{"formula": "HgZnS2", "sg": "Pmn21", "xc": "LDA", "unit cell volume (8 atoms) [Å³]": 170.3}
{"formula": "Ga₂TeS", "sg": "R3m", "xc": "GGA-PBEsol", "unit cell volume (hexagonal axes, 12 atoms) [Å³]": 254.4}
{"formula": "AlIn₂B₃N₆", "sg": "P6̄", "xc": "rev-vdW-DF2", "unit cell volume [Å³]": 153.0, "number of atoms in the cell": 12}
{"formula": "NiFeMn", "sg": "P3m1", "xc": "GGA-PBEsol", "volume of the unit cell [Å³]": 30.80, "number of formula units Z": 1}
{"formula": "Au₃AgO₆", "sg": "P1", "xc": "r²SCAN", "volume of the unit cell (Z = 1) [Å³]": 131.0}
{"formula": "Zn₄SeS₂Te", "sg": "Cm", "xc": "HSE", "unit-cell volume [Å³]": 366.8, "number of formula units Z": 2}
{"formula": "velikite (SnHgCu₂S₄)", "xc": "HSE", "conventional cell volume [Å³]": 345.5, "number of atoms in the cell": 16}
{"formula": "Si₃C₂Ge", "sg": "P3m1", "xc": "rev-vdW-DF2", "cell volume V (12 atoms) [Å³]": 166.9}